Crystal, Symmetry, Method, Remark, Magnetic moment per formula unit [μB]
TiMoCo6, Pmm2, DFT-r2SCAN, doubtful; other calculations of this phase find no net moment, 6.97
K3MnCl5, I4/mcm, DFT-HSE06, other calculations of this phase find no net moment, 5.00
Bi3Cd5O12, P-62m, DFT-r2SCAN, -, 0.00
Ag2Cr3Hf4Si3O24, C2, DFT-r2SCAN, -, 0.00
SmFe6Ga6, Immm, DFT-r2SCAN, 4f moments left out, 13.23
Zn2Si2SbAs3, C2, DFT-HSE06, -, 0.00
Pt2PdSi, Cmcm, DFT-r2SCAN, -, 0.00
TiRu6Ge6, P6/mmm, HISS, another spin order may be lower, 4.72
GaGeSe, R-3m, r2SCAN+rVV10, -, 0.00
Cu5TeS4, R3m, r2SCAN+rVV10, -, 0.00
YbAu2, Imma, r2SCAN+rVV10, -, 0.00
In2Si2O7, P21/c, DFT-r2SCAN, -, 0.00
ZrNi4Cu, F-43m, DFT-r2SCAN, -, 0.00
Pr2HoSi2, P4/mbm, DFT-r2SCAN, 4f moments left out; the magnetic order is undecided, 0.46
TiMo5, C2/m, DFT-r2SCAN, -, 0.00
CuPt6S14, P-1, DFT-r2SCAN, the magnetic order is undecided, 1.00
Sc2Fe3Co, R-3m, DFT-r2SCAN, -, 6.79
MnPtNiIn, F-43m, revPBE, -, 4.24
AgHg2BSe4, I-4, DFT-r2SCAN, -, 0.00
Zr5NiSn3, P63/mcm, DFT-PBEsol, -, 0.00
NiPS, Pbcn, HSE06+D3, -, 0.00
Mg5Fe(CO3)6, P-3, DFT-r2SCAN, -, 0.00
Ca10CoCr9O38(O2), P1, r2SCAN+U, the magnetic order is undecided, 0.00
BaZn2(BO3)2, P212121, DFT-HSE06, -, 0.00
CeIrPt2, P4/mmm, DFT-r2SCAN, -, 0.00
HfTa2Sb, P42/mmc, r2SCAN+rVV10, -, 0.00
GeAs, C2/m, DFT-r2SCAN, -, 0.00
BaGa2I6, R3, HSE06+D3, -, 0.00
Fe3NiP2, Pmn21, WC, -, 3.65
NaTl4O2I, I4/mcm, r2SCAN+rVV10, -, 0.00
SnTe5, C2, DFT-r2SCAN, -, 0.00
Ti3Al2, C2/m, DFT-r2SCAN, another spin order may be lower, 1.38